Calculated properties

formula  space group  system  theory  remark  result
Cd6S2Se3Te  Pm, monoclinic  +1.6% [001] uniaxial strain, lateral dimensions fixed  HSE06@PBE  -  computed energy gap 1.00 eV
RhRuS4  P2_1/c, monoclinic  -  r2SCAN  -  second-order elastic constant C11 333 GPa; second-order elastic constant C12 74.1 GPa; second-order elastic constant C13 71.3 GPa; second-order elastic constant C22 309 GPa; second-order elastic constant C23 84.7 GPa; second-order elastic constant C33 289 GPa
cubic GaN (110)/cubic RbCl (100)  -  -  r2SCAN+rVV10  -  ideal work of separation (W_sep) 0.656 J/m²; shortest nearest-neighbour distance across the interface 2.65 Å; interface dipole potential step ΔV 2.04 eV
amorphous Hf67Ga27Zr6 oxide  -  -  r2SCAN+rVV10  a learned potential made the glass  Cahill-Watson-Pohl minimum thermal conductivity at T = 300 K 0.91 W/(m K); Cahill–Pohl κ_min(T → ∞) 1.0 W/(m K); longitudinal acoustic velocity 4.78 km s⁻¹; S-wave velocity 2.43 km s⁻¹
Mn3InC  Pm-3m, cubic  -  r2SCAN  -  mean αL (1000 K) 11.6 ×10⁻⁶ K⁻¹; mean αL (1300 K) 11.6 ×10⁻⁶ K⁻¹
Mg2Si3  Pnnm, orthorhombic  -  PET-OMAD-S (machine-learned potential)  -  volume per atom 18.8 Å^3/atom
NbRuCu4  F-43m, cubic  -  r2SCAN  -  lowest ω_opt(Γ) (< 0 if imaginary) 110.8 1/cm
Cr2As  P-62m, hexagonal  dilute-limit Mn incorporation  r2SCAN  it replaces Cr  dissolution energy at saturation -0.18 eV; volume change ΔV 0.1 Å³ per solute atom; magnetic moment m of the solute 4.0 μB
Fe2Au6Li  C2/m, monoclinic  -  mBEEF  -  near-Fermi-level density of states (DOS, window half-width ≈ 0.2 eV) 0.575 states/eV per atom; spin polarisation near the Fermi level -56.29 %; maximum site-projected spin moment 3.281 μB
Nb2Se3S  P3m1  -  r2SCAN+rVV10  -  magnetic moment 0.28 μ_B/atom
Sr2Pb3SnSe6  C2/m  -  r2SCAN+rVV10  -  computed energy gap 0.95 eV
GdNiZn  Pnma  (210) surface  the study of a molecule's splitting in DFT (r2SCAN, on a path from the gas that only a learned potential relaxed)  on (210)  DFT-r2SCAN reaction barrier for H2S dissociation starting from the free molecule and clean surface 0.00 eV